First-principles data

melt-quenched amorphous GeAsTeS (atomic ratio Ge:As:Te:S = 24:15:29:32)
functional: r2SCAN+rVV10
remark: a learned potential made the glass
S_vib at T = 300 K: 4.63 k_B per atom
vibrational zero-point energy: 31.2 meV per atom

Ta2VGa2 (P4/mbm)
functional: r²SCAN
E_above_hull: 70 meV per atom
atomization energy per atom: 5.52 eV per atom
N(EF): 0.38 per eV per atom
unenhanced Sommerfeld coefficient γ: 4.50 mJ/(mol K²)
crystallographic density Dx: 11.68 g/cm³
ΔEf with SOC: -0.270 eV per atom

Cu₂As (No. 129)
functional: r²SCAN
E_above_hull: 16 meV per atom
atomization energy per atom: 3.54 eV per atom
N(EF): 0.32 per eV per atom
unenhanced Sommerfeld coefficient γ: 2.28 mJ/(mol K²)
crystallographic density Dx: 8.00 g/cm³

CsXeF₇ (No. 198)
functional: r²SCAN
S_vib at 50 K: 57.6 J/(mol K)
S_vib at 100 K: 120.6 J/(mol K)
S_vib at 200 K: 217.8 J/(mol K)
S_vib at 298 K: 290.7 J/(mol K)
S_vib at 600 K: 434.7 J/(mol K)
S_vib at 1000 K: 547.2 J/(mol K)